Computed values

When Sr₂CaPd₂Pt₇ in R3̄m is calculated with DFT-r2SCAN, the shear modulus is 59.5 GPa, the Young's modulus E is 157 GPa, the Poisson's ratio is 0.32, the crystal density is 13.1 g/cc, the bulk modulus B is 146 GPa and the universal elastic anisotropy index is 0.19.

When YZrAu₄Zn₂ in P4/mmm is calculated with DFT-r2SCAN, the shear modulus is 7.6 GPa, the Young's modulus E is 22.2 GPa, the Poisson's ratio is 0.47, the crystal density is 12.3 g/cc, the bulk modulus B is 120 GPa and the universal elastic anisotropy index is 8.9.

We ran DFT-r2SCAN on Cr₃CoNiSiC in F4̄3m and found that its shear modulus is 122 GPa and its Young's modulus E is 302 GPa.

When TiCoCu in Cmcm is calculated with DFT-r2SCAN, the shear modulus is 68.3 GPa, the Young's modulus E is 179 GPa, the Poisson's ratio is 0.31, the crystal density is 7.51 g/cc, the bulk modulus B is 158 GPa and the universal elastic anisotropy index is 0.91.

When Ni₆SnTe₂ in I4mm is calculated with DFT-r2SCAN, the shear modulus is 50.9 GPa, the Young's modulus E is 134 GPa, the Poisson's ratio is 0.31, the crystal density is 8.86 g/cc, the bulk modulus B is 120 GPa and the universal elastic anisotropy index is 0.24.

We ran DFT-r2SCAN on VMnNiIr in Pmmm and found that its shear modulus is 95.7 GPa, its Young's modulus E is 247 GPa, its Poisson's ratio is 0.29, its crystal density is 11.6 g/cc, its bulk modulus B is 194 GPa and its universal elastic anisotropy index is 1.1.

When Zr₂Fe₃Ga in P6₃/mmc is calculated with DFT-r2SCAN, the shear modulus is 76 GPa and the Young's modulus E is 192 GPa.

When zinc bromide in I4₁/acd is calculated with r2SCAN+rVV10, the shear modulus is 8.6 GPa, the Young's modulus E is 21.3 GPa, the Poisson's ratio is 0.24, the crystal density is 4.36 g/cc, the bulk modulus B is 13.2 GPa and the universal elastic anisotropy index is 1.6. Measurements on ZnBr2 (I41/acd) find a density of 4.22 g/cm³.